Calculated properties

compound; symmetry; system; functional; result
LiMg3GaO5; C2/m, #12; -; the Bethe-Salpeter equation (on r2SCAN's bands); BSE binding energy of the lowest singlet exciton 0.520 eV
Na2PdCl4; P4/mmm; -; the Bethe-Salpeter equation (on r2SCAN's bands); "BSE binding energy of the lowest singlet exciton 1.805 eV; ΔEST 603.3 meV"
cubic potassium hexabromotellurate; Fm-3m, #225; -; the Bethe-Salpeter equation (on r2SCAN's bands); "BSE binding energy of the lowest singlet exciton 0.389 eV; first bright exciton energy above S1 0.000 meV; total oscillator strength f_tot of the first bright exciton 1.25 per nm³; ΔEST 771.7 meV"
KBBF; R32, #155; gap: G0W0; the Bethe-Salpeter equation (on r2SCAN's bands); "BSE binding energy of the lowest singlet exciton 1.422 eV; ΔEST 751.9 meV"
Hg2Zn2(SO4)3; C2/c; -; the Bethe-Salpeter equation (on r2SCAN's bands); "BSE binding energy of the lowest singlet exciton 0.881 eV; first bright exciton energy above S1 0.000 meV; energy of the first non-dark singlet exciton relative to the lowest singlet 0.000 meV; total oscillator strength f_tot of the first bright exciton 0.91 per nm³; polarization-maximized oscillator strength of the lowest bright excitonic transition 2.7 per nm³; ΔEST 843.5 meV"
GaSn2TaO6; R3, #146; gap: G0W0; the Bethe-Salpeter equation (on r2SCAN's bands); "BSE binding energy of the lowest singlet exciton 0.229 eV; energy of the first non-dark singlet exciton relative to the lowest singlet 0.000 meV; ΔEST 10.0 meV"
CsLuSiS4; P21; -; the Bethe-Salpeter equation (on r2SCAN's bands); "BSE binding energy of the lowest singlet exciton 0.637 eV; first bright exciton energy above S1 359 meV; energy of the first non-dark singlet exciton relative to the lowest singlet 90 meV; total oscillator strength f_tot of the first bright exciton 0.16 per nm³; polarization-maximized oscillator strength of the lowest bright excitonic transition 0.5 per nm³; ΔEST 40.8 meV"
Ba(NO2)Cl; Pmmn, #59; -; the Bethe-Salpeter equation (on r2SCAN's bands); "BSE binding energy of the lowest singlet exciton 2.800 eV; first bright exciton energy above S1 2294 meV; total oscillator strength f_tot of the first bright exciton 0.38 per nm³; ΔEST 1104.2 meV"
Rb3IF2; P-3m1, #164; -; the Bethe-Salpeter equation (on r2SCAN's bands); "BSE binding energy of the lowest singlet exciton 0.713 eV; first bright exciton energy above S1 0.000 meV; total oscillator strength f_tot of the first bright exciton 0.18 per nm³; ΔEST 55.7 meV"
cristobalite-like boron phosphate; -; gap: G0W0; the Bethe-Salpeter equation (on r2SCAN's bands); "BSE binding energy of the lowest singlet exciton 1.386 eV; first bright exciton energy above S1 676 meV; energy of the first non-dark singlet exciton relative to the lowest singlet 568 meV; ΔEST 457.4 meV"
hieratite (potassium hexafluorosilicate); -; -; the Bethe-Salpeter equation (on r2SCAN's bands); "BSE binding energy of the lowest singlet exciton 2.012 eV; first bright exciton energy above S1 711 meV; total oscillator strength f_tot of the first bright exciton 10.70 per nm³; polarization-maximized oscillator strength of the lowest bright excitonic transition 10.7 per nm³; ΔEST 251.7 meV"
CsKO; F-43m; -; the Bethe-Salpeter equation (on r2SCAN's bands); "BSE binding energy of the lowest singlet exciton 0.758 eV; first bright exciton energy above S1 369 meV; energy of the first non-dark singlet exciton relative to the lowest singlet 339 meV; total oscillator strength f_tot of the first bright exciton 1.56 per nm³; polarization-maximized oscillator strength of the lowest bright excitonic transition 1.6 per nm³; ΔEST 6.1 meV"